AMSET without the carriers' screening of phonons (r2SCAN's bands fitted to HSE06's, with spin-orbit coupling) gives MgGe₃Te₄ (No. 8) (temperature: 600, bands: hse06, carriers: holes, doping: 19) a share of polar phonons in the pure crystal's scattering of holes at 600 K of 84 %, a rate at which polar phonons scatter holes in the pure crystal at 600 K of 45.8 per ps and a Seebeck coefficient with 10¹⁹ holes per cm³ at 600 K by AMSET of 234 μV/K.